DFT results

Task: estimate the r²SCAN with HSE06 band edges result for the Si self-interstitial in silicon oxide phosphate (Si5O(PO4)6) (R-3).
Answer: (4+/2+) charge transition level below the CBM 7.38 eV, (2+/0) charge transition level above the VBM 3.98 eV, (2+/0) charge transition level below the CBM 3.87 eV, (0/-) charge transition level above the VBM 5.99 eV and (0/-) charge transition level below the CBM 1.85 eV

Task: estimate the r²SCAN result for NaYbP2O7 (P2_1/c).
Answer: number of electrons in occupied 5d states per Yb atom 1.1, centroid of the occupied Yb 5d PDOS (E_VBM = 0) -3.63 eV, number of electrons in occupied 4f states per Yb atom 13, centroid of the occupied Yb 4f PDOS (E_VBM = 0) -1.19 eV, number of electrons in occupied 3p states per P atom 1.1 and centroid of the occupied P 3p PDOS (E_VBM = 0) -5.26 eV